{"compound": "Ti5MoBi2", "space_group": "I4/mmm", "method": "r2SCAN meta-GGA", "calculated band-gap energy [eV]": 0.0}